formula; symmetry; case; functional; result
α-Al2O3; R-3c; Ca on Al's site next to La on Al's site; DFT-r2SCAN; lowest energy found relative to the nearest-neighbour configuration for defects 3.85 Å apart in charge state -1 0.33 eV
monoclinic HfO2; P21/c; Lu on Hf's site next to Ta on Hf's site; DFT-r2SCAN; lowest energy found relative to the nearest-neighbour configuration for defects 4.54 Å apart in charge state 0 0.14 eV